Simulation summary

r2SCANh gives AgDySe2 (space group P212121, orthorhombic) a static dielectric constant ε0 of 16.

DFT (r2SCAN) gives AlZnPdNi (space group P4mm, tetragonal) a Drude plasma energy ħΩ_p of 6.55 eV, an RMS Fermi velocity of 7.22 ×10⁵ m/s, a ρλ of 8.54 ×10⁻¹⁶ Ω m², a lowest free-carrier plasma energy of 6.36 eV, a maximum plasma frequency of 6.90 eV and a best-axis ρλ of 8.52 ×10⁻¹⁶ Ω m².

r2SCAN+D4 gives LuLiC2O6 (space group R-3, rhombohedral) (+2.4% uniaxial strain along [0001]) a frequency of the lowest Γ-point optical mode (negative values denote imaginary frequencies) of 93.48 cm⁻¹, an ε∞ (isotropic average) of 2.865, a polarization-averaged long-wavelength refractive index of 1.693 and a linear birefringence (e-ray index minus o-ray index) of -0.209.

r2SCAN+rVV10 predicts that NH4CrCl3 (space group Pnma, orthorhombic) has a density of 2.46 g/cm^3, an energy above the lowest-energy combination of other phases of -10 meV per atom and a cohesive energy (E_coh) of 3.39 eV atom⁻¹.

DFT (r2SCAN) gives Al2Se4O11 (space group Pc, monoclinic) (at 600 K) a frequency at 50% cumulative lattice thermal conductivity for 100 nm grains of 49 cm⁻¹ and a frequency at 90% cumulative lattice thermal conductivity for 100 nm grains of 262 cm⁻¹.

r2SCAN+SOC predicts that conduction electrons in NaOH·H2O (space group Pbca, orthorhombic) has a thermopower S with 1e+18 carriers/cm³ at 900 K of -549 μV/K, a thermopower S with 1e+19 carriers/cm³ at 900 K of -352 μV/K and a thermopower S with 1e+20 carriers/cm³ at 900 K of -168 μV/K.

r2SCAN+rVV10 gives 121Sb Mössbauer spectroscopy of La8Sb4AsSe3 (space group R-3m, rhombohedral) an average isomer shift relative to InSb of 1.15 mm/s.

DFT (r2SCAN) gives Sn6PdY2 (space group Cmmm, orthorhombic) a C11 of 126 GPa, a C12 of 41.8 GPa, a C13 of 53.9 GPa, a C22 of 105 GPa, a C23 of 43.0 GPa and a C33 of 111 GPa.

r2SCAN+SOC predicts that electrons in cubic K2SiF6 (space group Fm-3m) has a thermopower S with 1e+18 carriers/cm³ at 900 K of -563 μV/K, a thermopower S with 1e+19 carriers/cm³ at 900 K of -366 μV/K and a thermopower S with 1e+20 carriers/cm³ at 900 K of -179 μV/K.

DFT (r2SCAN) gives Zn2Au4Mn (space group I4/mmm, tetragonal) an abs(m_spin) on Mn (SOC) of 4.11 μ_B.

DFT (r2SCAN) gives Gd4GeO8 (space group Pnma, orthorhombic) (at 300 K) a median MFP of heat-carrying phonons of 16 nm, a v_median of heat-carrying phonons of 2.2 km s⁻¹ and a median heat-carrier lifetime of 7.4 ps.

r2SCAN+rVV10 with HSE06 band edges predicts that K on Ba's site in BaYCuSe3 (space group Cmcm) (in the growth that favours it most) has a ΔEf(q = 0) with the Fermi energy at the VBM of 0.47 eV and a ΔEf(q = -1) with the Fermi energy at the VBM of 0.51 eV.

r2SCAN+SOC gives hole-type charge carriers in enargite-type Cu3SbS4 (remark: The undoped crystal's own electrons and holes change the coefficient by 10 μV/K or more up to 10²⁰ per cm³ at 300 K, up to 10²⁰ at 600 K and up to 10²¹ at 900 K, and the second set's often at heavier doping and lower temperature too. Those values, of which some even have their sign reversed, hang on the gap, and on giving electrons and holes the same relaxation time. r2SCAN usually makes a gap too narrow. HSE06 gives these bands a gap of 0.49 eV) a thermopower S with 1e+18 carriers/cm³ at 300 K of -85 μV/K, a thermopower S with 1e+19 carriers/cm³ at 300 K of -25 μV/K, a thermopower S with 1e+20 carriers/cm³ at 300 K of 160 μV/K and a thermopower S with 1e+21 carriers/cm³ at 300 K of 67 μV/K.

DFT (r2SCAN) gives Ag2ZrMg (space group P4/mmm, tetragonal) an interband contribution to ε2 at 0.5 eV of 44, an interband contribution to ε2 at 0.75 eV of 39, an interband contribution to ε2 at 1 eV of 30, an interband contribution to ε2 at 1.25 eV of 16, an interband contribution to ε2 at 1.5 eV of 9.2 and an interband contribution to ε2 at 2 eV of 7.5.

DFT (PBEsol) gives Sn4Cu (space group Ccce, orthorhombic) (+1% uniaxial strain along [010]) a frequency of the lowest Γ-point optical mode (negative values denote imaginary frequencies) of 35.51 cm⁻¹.

DFT (r2SCAN) predicts that PdK2C2 (space group P-3m1, trigonal) has an average vibrational frequency of the potassium atoms of 107 cm⁻¹, an average vibrational frequency of the palladium atoms of 127 cm⁻¹ and an average vibrational frequency of the carbon atoms of 609 cm⁻¹.

TM gives the (111) surface of L12 InPt3 (space group Pm-3m, cubic) (9.2 Å film) an electronic density of states near the Fermi level (within about 0.2 eV) of 0.911 states/eV per atom.

PET-OMat-S (machine-learned potential) gives ordered Mg0.5Zn1.5CoSi (space group P3m1, trigonal) (remark: without LO-TO splitting) a highest optical phonon frequency at Γ of 380 cm⁻¹.

PBEsol+DMFT predicts that InMnAgTe3 (space group P1, triclinic) (+3% biaxial strain in the (100) plane, other dimensions held) has a maximum PM-phase persistent d-shell moment of 4.828 μ_B and an instantaneous d-shell moment (maximum over sites) of 4.846 μ_B.

r2SCAN+U and HSE06 gives Fe3B7O14 (space group Cc) (remark: signs depend on the cell's orientation) a piezoelectric constant e31 of -0.14 C/m², a piezoelectric constant e32 of -0.19 C/m², a piezoelectric constant e33 of -0.34 C/m² and a piezoelectric constant e35 of 0.01 C/m².

DFT (r2SCAN) gives Ir2Y5 (space group C2/c, monoclinic) a shear modulus of elasticity of 23.7 GPa, a Young's modulus E of 63.9 GPa, a Poisson's ratio (μ) of 0.35, a density of 7.45 g/cm^3, an incompressibility K of 70.6 GPa and an elastic anisotropy (universal index) of 0.91.

DFT (r2SCAN) gives HoLiSe2 (space group R-3m, rhombohedral) an average Bader charge of Li of 0.91 e, an average Bader charge of Ho of 1.89 e and an average Bader charge of Se of -1.40 e.

DFT (r2SCAN) gives Al5ScN6 (space group P-4m2, tetragonal) (+1.6% biaxial strain in the (110) plane) a frequency of the lowest Γ-point optical mode (negative values denote imaginary frequencies) of 121.3 cm⁻¹, a lattice thermal conductivity (κxx + κyy + κzz)/3 at 300 K of 102.5 W/(m K), a κph(300 K) perpendicular to the c axis of 130.4 W/(m K), a c-axis lattice thermal conductivity at 300 K of 46.82 W/(m K) and a κl,avg (300 K, no isotope scattering) of 102.6 W/(m K).

MS2 gives TiCo3Al5 (space group Imm2) (on the lattice of TiPt3Al5) a calculated bandgap of 0.0 eV.